First-principles data

Calculations on a (0001)-oriented hexagonal Co3GaGe2 surface [#191] with PET-MAD, on structures that it relaxed and DFT didn't (remark: on (0001), O next to Ge, H to Co) yield a MLIP activation barrier Ea for H2O dissociation from the gas phase at MLIP-optimized geometries of 0.72 eV, a H2O dissociation barrier from the adsorbed state, with energies and relaxed structures from a machine-learned interatomic potential of 0.89 eV, a MLIP transition-state energy for H2O dissociation on MLIP-relaxed structures of 0.72 eV and a MLIP energy of adjacent coadsorbed H2O fragments (MLIP-relaxed structures) of -0.78 eV.
Calculations on amorphous silicon magnesium aluminum oxide (Mg/(Si+Mg+Al) = 0.3, Al/(Si+Mg+Al) = 0.16) with r²SCAN (remark: a learned potential made the glass) yield a form. energy of -2.955 eV/atom.
With GGA-PBEsol, we obtain for tetragonal O6SbScSr2 [#87] (+0.8% equibiaxial strain in (110)) a minimum optical phonon frequency ω_min at the Γ point (imaginary modes negative) of -54.38 cm⁻¹, a one-third of the trace of the high-frequency dielectric tensor of 4.294 and a polarization-averaged long-wavelength refractive index of 2.072.
With r2SCAN+rVV10, we obtain for the (010) surface of CdZn4Te4Se [Imm2] (ending in Te over Zn and CdSe, from the bulk band edges) a surface EA of 3.90 eV.
Calculations on Ca4Zn2N2BiSb [P4/mmm] (P4/mmm order with 100% unlike pairs) with PET-OMAD-S (machine-learned potential) yield a ΔE relative to the I4/mmm configuration of -0.720 meV/atom.
Calculations on ZrRh3Ge2 [P63/mmc] with r²SCAN yield a magnetization M of 0.00 μB per atom.
Calculations on monoclinic EuO6Ra2U [#14] with r²SCAN yield an electric field gradient Vzz at Ra of -10.5 ×10²¹ V/m² and a Ra quadrupolar asymmetry parameter ηQ of 0.63.
Calculations on BaCa2P2 [P-3m1] with r²SCAN yield a static k value of 14.2.
With HSE, we obtain for I on C's site in C [Fd-3m] a PL band width W(300 K) for electron capture by the +2 state of 0.48 eV.
Calculations on the rhombohedral NaHoS2 (10-14)/cubic SrS (100) heterointerface with r2SCAN+rVV10 with HSE06 band edges (remark: 4f levels left out) yield a valence-band edge of NaHoS2 above that of SrS of -0.256 eV and a conduction-band edge of NaHoS2 above that of SrS of -0.562 eV.
With r2SCAN with HSE06 band edges, we obtain for holmium replacing thorium in monoclinic Mo4O16Rb4Th [#15] a zero-phonon line for electron capture in charge state 0 of 3.69 eV, a relaxation energy for electron capture in charge state 0 of 1.51 eV, a mean energy of the phonons coupled to electron capture by a center of charge 0 of 50 meV, a classical electron capture barrier ΔEb (initial charge 0) of 0.79 eV, a vertical emission energy for radiative electron capture by the 0 state of 2.18 eV and a PL band width W(300 K) for electron capture by the 0 state of 0.75 eV.
With r2SCAN+U shifted to the HSE06 gap, we obtain for BaNiIrO6 [P312] a calculated blueshift of the absorption onset from the bandgap of 0.05 eV, an optical absorption edge at 10 μm⁻¹ (direct transitions only) of 2.01 eV, a linear absorption coefficient (direct transitions, 589 nm) of 5.7 per μm and an ideal solar cell efficiency η (thickness L = 0.5 μm, direct absorption) of 25.9 %.
Calculations on monoclinic Ag2Ca8Ga [#12] with r²SCAN yield a 4d-projected electron count per Ag site in the occupied bands of 9.9, a band center ε_4d − EF of occupied Ag states of -4.91 eV, a 4s-projected electron count per Ga site in the occupied bands of 1.7, a band center ε_4s − EF of occupied Ga states of -5.74 eV, a 4p-projected electron count per Ga site in the occupied bands of 3.8 and a band center ε_4p − EF of occupied Ga states of -1.15 eV.
With r²SCAN, we obtain for orthorhombic In6Mg6Sr [#71] an imaginary part of the interband dielectric function at 3 eV of 9.7 and an imaginary part of the interband dielectric function at 5 eV of 1.7.
Calculations on tetragonal AgCu2NbSe4 [#111] with r2SCAN+rVV10 and r2SCAN yield a highest thickness-shear piezoelectric coupling K² of 0.8 %, a max. e31,f (clamped film) of 0.13 C/m2 and a maximum piezoelectric energy-harvesting figure of merit (FOM) of 0.28 GPa.
With r²SCAN, we obtain for Ca8N2Sb2TeSe [Amm2] a mh* (harmonic average over directions) of 0.319 m_e.